According to r²SCAN, SrZrRh2 (P4/mmm) has an energy above the convex hull of 48 meV per atom, a cohesive energy Ec of 5.18 eV per atom, an electronic density of states at the Fermi level N(EF) of 0.33 per eV per atom, a bare electronic specific heat coefficient γ of 3.16 mJ/(mol K²) and a mass per unit volume of 7.87 g/cc.
According to r²SCAN, La2NiZnGe4 (Amm2) has an energy above the convex hull of 0.0 meV per atom, a cohesive energy Ec of 4.41 eV per atom, an electronic density of states at the Fermi level N(EF) of 0.29 per eV per atom, a bare electronic specific heat coefficient γ of 5.44 mJ/(mol K²) and a mass per unit volume of 7.09 g/cc.